Simulation summary

C9H10BF4NO2 [P-1] | HSE06 | theoretical band gap E_g 3.65 eV
(101)-oriented monoclinic Ti3PbO7 surface [P21/m, #11] | r2SCAN+rVV10 | surface energy per unit area 0.92 J m⁻²
orthorhombic AuCuS [Cmcm, #63], 300 K | r2SCAN | phonon frequency below which 50% of the heat is carried 33 1/cm | phonon frequency below which 90% of the heat is carried 143 1/cm
tetragonal AgFr2F8 [I4/mmm, #139] | r2SCAN | heat of formation -1.65 eV/atom
rhombohedral AuSiP [R3m, #160] | r2SCAN | electron effective mass in the ab plane 0.17 m0 | m_e*[001] 0.16 m0
Nb2RuTe4, (110) film, about 11 Å thick (on the ordered crystal's own axes), with S for the outermost Te | r2SCAN | electronic density of states near the Fermi level (within about 0.2 eV) 0.359 states/eV per atom
Mg2CdHg4S7 [R3m] | PBEsol | volume per atom 24.4 Å^3/atom
tetragonal MnZn4Te5 [I-4, #82] | r2SCAN+rVV10 | avg. on-site spring constant k of Zn 86 N/m | avg. on-site spring constant k of Mn 96 N/m | avg. on-site spring constant k of Te 121 N/m
cubic Fe4TaMg [F-43m, #216] | r2SCAN | DOS at E_F with SOC 0.40 per eV per atom | atomization energy per atom with SOC 4.58 eV/atom
YPt6B2 [P6/mmm] | PBEsol | bulk modulus B 201 GPa
R-3m RbLuS2(10-14) on P4mm BaTiO3(210) | r2SCAN+rVV10 with HSE06 band edges | valence band lineup (RbLuS2 measured from BaTiO3) 1.09 eV | conduction band lineup (RbLuS2 measured from BaTiO3) 1.04 eV
tetragonal ordered Sc0.625Al0.375N [P4mm, #99] | r2SCAN | softest optical mode frequency at q = 0 (negative if unstable) 36.18 1/cm
monoclinic Ga3AgSr3 [C2/m, #12] | r2SCAN | average Bader volume of Sr 22.3 Å^3 | average Bader volume of Ag 29.7 Å^3 | average Bader volume of Ga 34.6 Å^3
niobium carbide/gallium antimonide (001) | r2SCAN with HSE06 band edges (remark: this method failed a lab check: a barrier's change between two contacts on one III–V crystal; this method failed a lab check: a barrier's change between two nitrides or other such compounds on Si or Ge) | E_c − E_F at the interface 0.28 eV | E_F − E_v at the interface 0.26 eV
β′-RuNb | r2SCAN | net magnetization 0.21 μB/atom
orthorhombic Al2AuCu [Pmm2, #25] | r2SCAN | CIE L* 87 | CIELAB a* 0.00 | CIELAB b* (+ yellow, − blue) 2 | colour coordinate C* (CIELAB) 2
rock-salt ScSe [Fm-3m] | r2SCAN | bulk modulus B 89 GPa
orthorhombic SnSr3H2 [Cmcm, #63] | HSE06 | volume per atom 27.1 Å^3/atom
Pm-3m LaB6(111) on R-3c TeO3(10-11) | r2SCAN+rVV10 (remark: this method failed a lab check: work of separation) | work of separation (WoS) 4.85 J m⁻²
TiAgAl [Immm] | PET-OMAD-S (machine-learned potential) | softest optical mode frequency at q = 0 (negative if unstable) 63.74 1/cm
HfRhCuZn [I-4m2] | HSE06 | heat of formation -0.51 eV/atom
AlB12C2 [Cm], at 300 K | r2SCAN | median heat-carrier MFP 220 nm | median group velocity of heat-carrying phonons 8.3 km/s | median τ of heat-carrying phonons 26 ps
tetragonal PuRb4O5 [I4/m, #87] | r2SCAN | E above hull 2 meV per atom | crystal binding energy relative to isolated atoms 4.18 eV/atom | density ρ 4.74 g/cm^3
monoclinic Cu2MgLa8 [C2/m, #12] | r2SCAN | ρ × λ (worst axis) 26.5 ×10⁻¹⁶ Ω m²